| crystal | symmetry | system | theory | surface ionization energy [eV] |
|---|---|---|---|---|
| LaTeO4F(110) | C2/m, no. 12 | slab thickness = 11.8 Å | GGA-PBEsol | 8.69 |
| langasite-type Ba3Zn3(TeO6)(PO4)2(10-10) | - | O-terminated, with Ba beneath, from the bulk band edges | r2SCAN meta-GGA | 5.66 |
| La4Cr4O11 | P2/c | (212) surface | r2SCAN+U | 3.68 |
| CsPbAs(010) | R3m, no. 160 | slab thickness = 15.3 Å | HISS | 3.12 |